Calculations on CaAl4O7 (monocalcium dialuminate) [C2/c] with DFT-r2SCAN yield a field gradient Vzz (Ca) of 3.41 ×10²¹ V/m², a field gradient's asymmetry (Ca) of 0.95, a quadrupole coupling size (Ca) of 3.36 MHz and a highest NQR line (Ca) of 0.651 MHz.

Calculations on Cs2RbCa2Cl7 [I4/mmm] with r2SCAN+rVV10 yield a field gradient Vzz (Cs) of -2.88 ×10²¹ V/m², a field gradient's asymmetry (Cs) of 0.00, a quadrupole coupling size (Cs) of 0.239 MHz, a highest NQR line (Cs) of 0.051 MHz, a field gradient Vzz (Rb) of 0.47 ×10²¹ V/m² and a field gradient's asymmetry (Rb) of 0.00.

Calculations on TaYbNa5P4 [Cc] with DFT-r2SCAN yield a field gradient Vzz (Ta) of -7.79 ×10²¹ V/m², a field gradient's asymmetry (Ta) of 0.56, a quadrupole coupling size (Ta) of 597 MHz and a highest NQR line (Ta) of 124 MHz.

Calculations on RhMgKCl6 [P312] with r2SCAN+rVV10 yield a field gradient Vzz (K) of -1.54 ×10²¹ V/m², a field gradient's asymmetry (K) of 0.00, a quadrupole coupling size (K) of 2.24 MHz, a highest NQR line (K) of 1.12 MHz, a field gradient Vzz (Mg) of 0.30 ×10²¹ V/m² and a field gradient's asymmetry (Mg) of 0.00.

Calculations on Fe3Mg2Ge [P63/mmc] with DFT-r2SCAN yield a field gradient Vzz (Ge) of -13.7 ×10²¹ V/m², a field gradient's asymmetry (Ge) of 0.00, a quadrupole coupling size (Ge) of 64.8 MHz and a highest NQR line (Ge) of 10.8 MHz.

Calculations on PtRhMg [Imma] with DFT-r2SCAN yield a field gradient Vzz (Mg) of -0.14 ×10²¹ V/m², a field gradient's asymmetry (Mg) of 0.09, a quadrupole coupling size (Mg) of 0.665 MHz, a highest NQR line (Mg) of 0.199 MHz, a field gradient Vzz (Rh) of -3.79 ×10²¹ V/m² and a field gradient's asymmetry (Rh) of 0.70.

Calculations on Mg2CaSr3Ba2Si4O16 [Pm] with DFT-r2SCAN yield a field gradient Vzz (Ca) of -2.05 ×10²¹ V/m², a field gradient's asymmetry (Ca) of 0.22, a quadrupole coupling size (Ca) of 2.02 MHz and a highest NQR line (Ca) of 0.430 MHz.

Calculations on La2RhAuZn [P21/m] with DFT-r2SCAN yield a field gradient Vzz (Rh) of -16.8 ×10²¹ V/m², a field gradient's asymmetry (Rh) of 0.40, a field gradient Vzz (Zn) of -5.42 ×10²¹ V/m², a field gradient's asymmetry (Zn) of 0.20, a quadrupole coupling size (Zn) of 16.0 MHz and a highest NQR line (Zn) of 4.76 MHz.

With DFT-r2SCAN, we obtain for Y5In3S [P63/mcm] a field gradient Vzz (In) of 15.3 ×10²¹ V/m², a field gradient's asymmetry (In) of 0.31, a quadrupole coupling size (In) of 286 MHz, a highest NQR line (In) of 47.4 MHz, a field gradient Vzz (S) of -1.68 ×10²¹ V/m² and a field gradient's asymmetry (S) of 0.00.

With DFT-r2SCAN, we obtain for InSr2 [Pnma] a field gradient Vzz (In) of 12.2 ×10²¹ V/m², a field gradient's asymmetry (In) of 0.48, a quadrupole coupling size (In) of 227 MHz and a highest NQR line (In) of 37.2 MHz.

Calculations on HfCoZn3 [P21/m] with DFT-r2SCAN yield a field gradient Vzz (Hf) of 27.3 ×10²¹ V/m², a field gradient's asymmetry (Hf) of 0.17, a quadrupole coupling size (Hf) of 2222 MHz, a highest NQR line (Hf) of 475 MHz, a field gradient Vzz (Co) of 4.41 ×10²¹ V/m² and a field gradient's asymmetry (Co) of 0.42.

Calculations on HgAg6F12 [R-3] with DFT-r2SCAN yield a field gradient Vzz (Ag) of -8.53 ×10²¹ V/m².

Calculations on BiYLaTe [R3m] with r2SCAN+rVV10 yield a field gradient Vzz (La) of 0.48 ×10²¹ V/m², a field gradient's asymmetry (La) of 0.00, a quadrupole coupling size (La) of 2.37 MHz, a highest NQR line (La) of 0.507 MHz, a field gradient Vzz (Y) of 0.02 ×10²¹ V/m² and a field gradient Vzz (Bi) of 3.29 ×10²¹ V/m².

With DFT-r2SCAN, we obtain for Sn2CuRhLa [P4/nmm] a field gradient Vzz (La) of 7.22 ×10²¹ V/m², a field gradient's asymmetry (La) of 0.00, a quadrupole coupling size (La) of 36.0 MHz, a highest NQR line (La) of 7.71 MHz, a field gradient Vzz (Rh) of -0.92 ×10²¹ V/m² and a field gradient's asymmetry (Rh) of 0.00.

With DFT-r2SCAN, we obtain for Pt4BaB [Pnma] a field gradient Vzz (Ba) of -11.6 ×10²¹ V/m², a field gradient's asymmetry (Ba) of 0.92, a quadrupole coupling size (Ba) of 66.1 MHz, a highest NQR line (Ba) of 37.4 MHz, a field gradient Vzz (B) of -0.60 ×10²¹ V/m² and a field gradient's asymmetry (B) of 0.58.

With r2SCAN+rVV10, we obtain for Tl3Bi3PaS8 [R-3m] a field gradient Vzz (Tl) of -6.98 ×10²¹ V/m², a field gradient's asymmetry (Tl) of 0.62, a field gradient Vzz (Bi) of -8.04 ×10²¹ V/m², a field gradient's asymmetry (Bi) of 0.73, a quadrupole coupling size (Bi) of 82.0 MHz and a highest NQR line (Bi) of 13.1 MHz.